{"formula": "Al11PdSr", "sg": "C2/m, no. 12", "xc": "r²SCAN", "mean Bader basin volume (Sr) [Å³]": 18.2, "mean Bader basin volume (Pd) [Å³]": 27.7, "mean Bader basin volume (Al) [Å³]": 16.7}
{"formula": "Ga2CaTeO6", "sg": "C2/c, no. 15", "xc": "r²SCAN", "mean Bader basin volume (Ca) [Å³]": 11.7, "mean Bader basin volume (Ga) [Å³]": 9.0, "mean Bader basin volume (Te) [Å³]": 16.0, "mean Bader basin volume (O) [Å³]": 14.8}
{"formula": "Ga3PdY", "sg": "Pnma, no. 62", "xc": "r²SCAN", "mean Bader basin volume (Y) [Å³]": 16.5, "mean Bader basin volume (Pd) [Å³]": 20.2, "mean Bader basin volume (Ga) [Å³]": 18.7}
{"formula": "C13H6F5NO2", "sg": "P-1, no. 2", "xc": "r²SCAN+rVV10", "mean Bader basin volume (C) [Å³]": 8.9, "mean Bader basin volume (H) [Å³]": 4.7, "mean Bader basin volume (O) [Å³]": 14.8, "mean Bader basin volume (N) [Å³]": 13.2, "mean Bader basin volume (F) [Å³]": 15.2}
{"formula": "Cu2Y3Si3", "sg": "Cmcm, no. 63", "xc": "r²SCAN", "mean Bader basin volume (Y) [Å³]": 16.0, "mean Bader basin volume (Cu) [Å³]": 18.3, "mean Bader basin volume (Si) [Å³]": 24.1}
{"formula": "WBe12", "sg": "I4/mmm", "xc": "r²SCAN", "mean Bader basin volume (W) [Å³]": 23.3, "mean Bader basin volume (Be) [Å³]": 3.5}
{"formula": "Zr2Ag", "sg": "C2/m", "xc": "r²SCAN", "mean Bader basin volume (Zr) [Å³]": 20.1, "mean Bader basin volume (Ag) [Å³]": 23.4}
{"formula": "HfY3Cs3S8", "sg": "R-3m, no. 166", "xc": "r²SCAN+rVV10", "mean Bader basin volume (Cs) [Å³]": 35.6, "mean Bader basin volume (Y) [Å³]": 14.5, "mean Bader basin volume (Hf) [Å³]": 12.6, "mean Bader basin volume (S) [Å³]": 32.5}
{"formula": "Ho2SiO5", "sg": "P21/c", "xc": "r²SCAN", "mean Bader basin volume (Ho) [Å³]": 12.8, "mean Bader basin volume (Si) [Å³]": 2.8, "mean Bader basin volume (O) [Å³]": 13.9}
{"formula": "Ca11Sb10", "sg": "I4/mmm", "xc": "r²SCAN+rVV10", "mean Bader basin volume (Ca) [Å³]": 15.3, "mean Bader basin volume (Sb) [Å³]": 44.8}
{"formula": "Zr4Ti2In3N3", "sg": "C2/c", "xc": "r²SCAN", "mean Bader basin volume (Zr) [Å³]": 14.6, "mean Bader basin volume (Ti) [Å³]": 11.1, "mean Bader basin volume (In) [Å³]": 26.4, "mean Bader basin volume (N) [Å³]": 12.4}
{"formula": "Sn2RhSr3", "sg": "Pnma, no. 62", "xc": "r²SCAN", "mean Bader basin volume (Sr) [Å³]": 23.0, "mean Bader basin volume (Rh) [Å³]": 31.4, "mean Bader basin volume (Sn) [Å³]": 48.5}
{"formula": "Al2MnSe2S2", "sg": "C2, no. 5", "xc": "r²SCAN", "mean Bader basin volume (Mn) [Å³]": 14.8, "mean Bader basin volume (Al) [Å³]": 5.7, "mean Bader basin volume (Se) [Å³]": 36.4, "mean Bader basin volume (S) [Å³]": 32.6}
{"formula": "BaSrCoF6", "sg": "P-31c", "xc": "r²SCAN+U", "mean Bader basin volume (Ba) [Å³]": 26.7, "mean Bader basin volume (Sr) [Å³]": 17.4, "mean Bader basin volume (Co) [Å³]": 9.3, "mean Bader basin volume (F) [Å³]": 17.6}
{"formula": "6H-perovskite ZnBa3Sb2O9", "xc": "r²SCAN", "mean Bader basin volume (Ba) [Å³]": 22.6, "mean Bader basin volume (Zn) [Å³]": 8.6, "mean Bader basin volume (Sb) [Å³]": 8.9, "mean Bader basin volume (O) [Å³]": 13.5}
{"formula": "CeCsF4", "sg": "Pnma, no. 62", "xc": "r²SCAN+U", "mean Bader basin volume (Cs) [Å³]": 31.9, "mean Bader basin volume (Ce) [Å³]": 16.9, "mean Bader basin volume (F) [Å³]": 14.4}